Compound  Symmetry  System  Functional  Result
AlCuTeS  Cc  at T = 300 K  r2SCAN  κ_L along a in a single 100 nm grain 2.7 W/(m K); b-axis κ_ph within one 100 nm crystallite 2.5 W/(m K); c-axis lattice thermal conductivity of a single 100 nm grain 2.9 W/(m K)
FeNi(101) surface  I41/amd  d_slab = 12.5 Å  PBEsol  specific surface energy 2.92 J m⁻²